Computed values

MgBeSe2 (I-42d) / HSE06 / unit cell volume 341.3 Å³ / number of formula units Z 4
rock-salt NaBr (Fm-3m) / SevenNet-l3i5 (machine-learned potential) / volume of the unit cell (Z = 4) 220.3 Å³
Mg<sub>3</sub>Nb<sub>6</sub>O<sub>11</sub> (P-3m1, No. 164) / PBEsol / volume of the conventional unit cell (Z = 1) 233.8 Å³ / volume per atom 11.69 Å³
3C-SiC / AFQMC / volume of the conventional unit cell 82.87 Å³ / number of atoms in the cell 8
Cs<sub>3</sub>Rb<sub>2</sub>CuBiSb (R3m, No. 160) / CHGNet 0.3.0 (machine-learned potential) / volume of the conventional unit cell (hexagonal axes, Z = 3) 1037 Å³
SnC (P6<sub>3</sub>mc, No. 186) / PBEsol / unit cell volume (Z = 8) 255.0 Å³
Ga<sub>4</sub>Se<sub>3</sub>Te<sub>3</sub> (C2/m, No. 12) / LDA / cell volume 464.0 Å³ / number of formula units Z 2 / volume per atom 23.20 Å³
SnGeSb<sub>2</sub> (P-3m1, No. 164) / PBE / volume of the unit cell 109.5 Å³ / number of formula units Z 1 / volume per atom 27.39 Å³